Zn2CrF6 (P2_1/c, no. 14) / HSE06 / calculated band gap Eg: 2.56 eV
(100) U2Co2Sn surface (P4/mbm, no. 127), 7.2 Å film / PBEsol+SOC / calculated band gap Eg: 0.00 eV
RhTi2Te4 (C2/m, no. 12) / HSE06 / calculated band gap Eg: 0.00 eV
NaLaTiO4 (P4/nmm, no. 129) / r2SCAN / calculated band gap Eg: 3.02 eV
C6H8FNO2 (P41) / HSE06 / calculated band gap Eg: 7.14 eV
Rb2CaCdAs2 (P-4m2) / MN15-L / calculated band gap Eg: 0.75 eV
CsHf2(AsO4)3 (R-3c) / r2SCAN / calculated band gap Eg: 5.27 eV
TlNb2PS10 (Pc, no. 7) / r2SCAN+rVV10 / calculated band gap Eg: 1.44 eV
W4GaGeC2 (P-6m2, no. 187) / LDA / calculated band gap Eg: 0.00 eV
BeMoN2 (P63mc) / HSE06 / calculated band gap Eg: 1.68 eV
RbKHg2BiSb (P3m1, no. 156) / HSE06 / calculated band gap Eg: 0.00 eV
Pd5Bi4 (I4/m, no. 87) / r2SCAN / calculated band gap Eg: 0.00 eV
Cd4PoSe3 (Pmm2, no. 25) / HSE06 / calculated band gap Eg: 0.61 eV
Sr2Al2O5 (Ima2, no. 46) / HSE06 / calculated band gap Eg: 4.57 eV
MgPH (C2, no. 5) / HSE06 / calculated band gap Eg: 2.86 eV
NH4ZnBr3 (P1, no. 1) / HSE06 / calculated band gap Eg: 4.71 eV
Lu2Si2S7 (C2/m, no. 12) / PBEsol / calculated band gap Eg: 1.38 eV
BiMn2O5 (Pbam, no. 55) / HSE06+D3 / calculated band gap Eg: 2.87 eV; vs measured: band gap = 1.2 eV (approximate value)
Cs2LiCuH4 (Fddd, no. 70) / r2SCAN / calculated band gap Eg: 2.33 eV
TaW4 (I4/m, no. 87) / LDA / calculated band gap Eg: 0.00 eV
GaSiO3 (I4_1/a, no. 88) / r2SCANh / calculated band gap Eg: 4.35 eV
SrCe4S8 (C2/m, no. 12) / r2SCAN+rVV10 / calculated band gap Eg: 0.00 eV
AlYMg2 (Fm-3m, no. 225) / HSE06 / calculated band gap Eg: 0.00 eV
CuScTiSe2S2 (P4_122, no. 91) / HSE06 / calculated band gap Eg: 0.56 eV
In4AuSb5 (Imm2, no. 44) / HSE12s / calculated band gap Eg: 0.00 eV
NaLiCu2Cl4 (I-42m, no. 121) / HSE06 / calculated band gap Eg: 3.51 eV
KBrF2 (P6_3/mmc, no. 194), on the lattice of RbBrF2 / PBE0-1/3+SOC / calculated band gap Eg: 5.95 eV
ZrTa(PO4)3 (R3c, no. 161) / HSE06 / calculated band gap Eg: 5.51 eV
Ba2Zr7O16 (R-3) / HSE06 / calculated band gap Eg: 5.45 eV
Pd3Te2 (Ibam, no. 72) / HSE06 / calculated band gap Eg: 0.00 eV
TiVZn4 (P4/mmm, no. 123) / PBEsol / calculated band gap Eg: 0.00 eV
GaAlInB2N5 (Cm), -1.6% biaxial strain in the (001) plane / PBEsol / calculated band gap Eg: 1.87 eV